First-principles data

Formula	Symmetry	Functional	Remark	Result
schafarzikite-type MgSb2O4	-	r2SCAN meta-GGA	-	cell volume V 430.4 Å³; number of formula units Z 4
YLuO3	P21/m	r2SCAN meta-GGA	-	cell volume V (10 atoms) 129.4 Å³; volume per atom 12.94 Å³
Hf2FeGa	P4/mmm	r2SCAN meta-GGA	-	cell volume V (4 atoms) 68.40 Å³; volume per atom 17.10 Å³
IrCoSi	P4/nmm	r2SCAN meta-GGA	doubtful: a missing or small moment may come from starting with too little spin, or none	cell volume V 73.20 Å³; number of formula units Z 2; volume per atom 12.20 Å³